Zn3BeS4 [I-42m], S vacancy / r2SCAN with HSE06 band edges (remark: further charges may be stable) / full width at half maximum of the emission band at 300 K for electron capture at charge +2 0.52 eV
BaSr2MgSi2O8 [P-3m1], N on O's site, site 6i at 0.18 0.82 0.68 / r2SCAN with HSE06 band edges / full width at half maximum of the emission band at 300 K for electron capture at charge 0 0.77 eV
orthorhombic Sr₂ScGaS₅ [Cmc2₁], antisite Sr on the Sc sublattice / r2SCAN with HSE06 band edges (remark: further charges may be stable) / full width at half maximum of the emission band at 300 K for electron capture at charge 0 0.42 eV
monoclinic Sr₂P₂S₆ [P2₁/c], As at the S position, on the 4e position, fractional coordinates 0.28, 0.69, 0.96 / r2SCAN with HSE06 band edges / full width at half maximum of the emission band at 300 K for electron capture at charge 0 0.44 eV
orthorhombic Nb₂O₂(SO₄)₃ [Pna2₁], H interstitial defect / r2SCAN with HSE06 band edges / luminescence band width at 300 K for capture of a hole by the defect with charge 0 0.65 eV
BaGa2Si2O8 [C2/c], N on O's site, site 8f at 0.14 0.12 0.73 / r2SCAN with HSE06 band edges / luminescence band width at 300 K for capture of a hole by the defect with charge -1 0.75 eV
CaIn2F8 [C2/m], interstitial In / r2SCAN with HSE06 band edges (remark: further charges may be stable) / luminescence band width at 300 K for capture of a hole by the defect with charge +1 0.76 eV
monoclinic Ba₂Ca(BO₃)₂ [C2/m], Si at the B position / r2SCAN with HSE06 band edges / luminescence band width at 300 K for capture of a hole by the defect with charge 0 0.91 eV
tetragonal B₂CS [I4̄2d], Al at the C position / r2SCAN with HSE06 band edges / luminescence band width at 300 K for capture of a hole by the defect with charge -1 0.36 eV
InSbO4 [P21/c], In vacancy / r2SCAN with HSE06 band edges / luminescence band width at 300 K for capture of a hole by the defect with charge -1 0.47 eV
rhombohedral Tl₃SbS₃ [R3m], Cl at the S position / r2SCAN+rVV10 with HSE06 band edges / luminescence band width at 300 K for capture of a hole by the defect with charge 0 0.37 eV
tetragonal ordered Mg₀.₇₅Cd₀.₂₅Te [P4̄m2], antisite Te on the Cd sublattice / r2SCAN+rVV10 with HSE06 band edges / luminescence band width at 300 K for capture of a hole by the defect with charge -1 0.51 eV